| compound | symmetry | system | functional | remark | result |
|---|---|---|---|---|---|
| AgPt(PO<sub>4</sub>)<sub>2</sub> | No. 2 | - | r²SCAN | - | mean Bader charge (Ag) 0.95 e; mean Bader charge (Pt) 1.92 e; mean Bader charge (P) 3.86 e; mean Bader charge (O) -1.32 e |
| ordered CsI<sub>0.25</sub>Cl<sub>0.75</sub> | No. 65 | neutral Cl vacancy (VCl), in the chlorine-rich limit, 4e position at fractional coordinates 0.25, 0.25, 0 | r²SCAN+rVV10 | - | unrelaxed formation energy 4.77 eV; change of net moment 1 μB |
| LiGaAs<sub>2</sub>O<sub>7</sub> | No. 5 | (001) surface plane, top layer a half layer of LiGa, then O, from the bulk band edges | HSE | - | surface ionization energy 9.76 eV |
| Ag<sub>6</sub>GeO<sub>4</sub>(SO<sub>4</sub>) | No. 141 | - | r²SCAN + spin-orbit coupling | The undoped crystal's own electrons and holes change the coefficient by 10 μV/K or more up to 10²⁰ per cm³ at 300 K, up to 10²⁰ at 600 K and up to 10²¹ at 900 K, and the second set's often at heavier doping and lower temperature too. Those values, of which some even have their sign reversed, hang on the gap, and on giving electrons and holes the same relaxation time. r2SCAN can close a real gap. HSE06 gives these bands a gap of 0.78 eV | undoped Seebeck coefficient with scattering by density of states (600 K) -104 μV/K; undoped Seebeck coefficient with scattering by density of states (900 K) -104 μV/K |
| CaNi<sub>6</sub>Al<sub>12</sub> | No. 166 | - | r²SCAN | - | absorption of a small sphere in water (400 to 700 nm) 12 μm²/μm³; absorption of a small sphere in water (700 to 1350 nm) 3.5 μm²/μm³ |
| Y<sub>6</sub>FeSi<sub>2</sub>S<sub>14</sub> | No. 143 | - | r²SCAN and HSE06 | - | static dielectric constant 16.0 |
| Cs3HICl | P21/m | - | r²SCAN+rVV10 | - | nearest neighbours (Cs–H) 2.85 Å; nearest neighbours (Cs–Cl) 3.44 Å; nearest neighbours (Cs–I) 3.84 Å |
| Pb<sub>3</sub>SnS<sub>4</sub> | No. 65 | - | HSE | - | energy relative to the C2/m order with 42% unlike pairs 0.490 meV/atom |